[r2SCAN] NaScTe2 (space group P-3m1, #164): mean electron mass = 0.80 m_e
[r2SCAN] Ni3Pd4Cu (space group P4mm, #99): density = 10.65 g/cm³, cohesive energy = 4.30 eV/atom